Simulation summary

orthorhombic Ti2Nb2CN3 [Amm2, #38]; MACE-MPA-0 (machine-learned potential); lowest optical phonon at the zone centre (negative if imaginary) 152.2 cm⁻¹
Ta3Ir5 [Amm2], at 12 GPa; PET-MAD-S 1.6 (machine-learned potential); lowest optical phonon at the zone centre (negative if imaginary) 85.44 cm⁻¹
Y2CN2O2 [P-3m1], -3% biaxial strain in the (0001) plane; GGA-PBEsol; lowest optical phonon at the zone centre (negative if imaginary) 117.7 cm⁻¹; mean lattice thermal conductivity at 300 K 12.61 W/(m K); lattice thermal conductivity across the c axis at 300 K 14.68 W/(m K); lattice thermal conductivity along the c axis at 300 K 8.458 W/(m K); mean lattice thermal conductivity at 300 K with a single isotope of each element 12.61 W/(m K)
orthorhombic Si2Ge3C [Imm2, #44]; r²SCAN; lowest optical phonon at the zone centre (negative if imaginary) 106.2 cm⁻¹
monoclinic GaAlBAs3 [Cm, #8]; GGA-PBEsol; lowest optical phonon at the zone centre (negative if imaginary) 82.00 cm⁻¹
W6GeSi2 [P-62m]; PET-OMat-S (machine-learned potential); lowest optical phonon at the zone centre (negative if imaginary) 41.26 cm⁻¹
tetragonal NbAsP [P4/nmm, #129]; PET-OMat-S (machine-learned potential); lowest optical phonon at the zone centre (negative if imaginary) 115.7 cm⁻¹
rhombohedral ordered In0.75Ga0.25Se0.75S0.25 [R3m, #160], under 3 GPa pressure; PET-OMat-S+D3(BJ) (machine-learned potential); lowest optical phonon at the zone centre (negative if imaginary) 18.92 cm⁻¹
tetragonal Y2SiMoO8 [I-4, #82], -1.2% biaxial strain parallel to (001); GGA-PBEsol; lowest optical phonon at the zone centre (negative if imaginary) 71.19 cm⁻¹; mean electronic relative permittivity 4.758; long-wavelength refractive index (mean over directions) 2.181; birefringence (extraordinary less ordinary index) -0.090
orthorhombic Pd3Sn [Pmmn, #59]; r²SCAN; lowest optical phonon at the zone centre (negative if imaginary) 64.29 cm⁻¹
hexagonal Ti2Sn [P6_3/mmc, #194], under 8 GPa pressure; HSE; lowest optical phonon at the zone centre (negative if imaginary) 98.52 cm⁻¹
tetragonal ordered FrNaTe0.75Se0.25 [I4mm, #107], +2% [110] uniaxial strain; GGA-PBEsol; lowest optical phonon at the zone centre (negative if imaginary) 27.01 cm⁻¹
hcp Ti, -1.2% biaxial strain parallel to (10-10); GFN1-xTB (tight binding); lowest optical phonon at the zone centre (negative if imaginary) 154.6 cm⁻¹
NaLaS2 [R-3m]; GGA-PBEsol; lowest optical phonon at the zone centre (negative if imaginary) 112.7 cm⁻¹; mean electronic relative permittivity 5.351; long-wavelength refractive index (mean over directions) 2.313; birefringence (extraordinary less ordinary index) -0.294
monoclinic Ag2CdSnSTe3 [Cm, #8], -3% [010] uniaxial strain; PET-OMat-S (machine-learned potential); lowest optical phonon at the zone centre (negative if imaginary) 27.75 cm⁻¹
tetragonal La2CuGeAl6 [P4mm, #99]; GGA-PBEsol; lowest optical phonon at the zone centre (negative if imaginary) 70.61 cm⁻¹; resistivity from phonons at 300 K (in the basal plane) 33.02 μΩ cm; resistivity from phonons at 300 K (along c) 23.11 μΩ cm; electron-phonon coupling constant λ 0.312; electrons' mean free path at 300 K 7.678 nm